Calculated properties

[r2SCAN] Zr-Pd-Ga compound ZrPdGa₂ [No. 62]: energy above the hull (EAH) = 0.0 meV per atom, cohesion energy = 4.60 eV per atom, N(EF) = 0.14 per eV per atom, bare Sommerfeld coefficient = 1.32 mJ/(mol K²), volumetric mass density = 8.40 g/cm^3
[PBEsol+DMFT] Co-Pt compound Co₂Pt [No. 139], (110) surface, d_slab = 3.7 Å: electronic specific-heat coefficient γ = 130.56 mJ/(mol K²)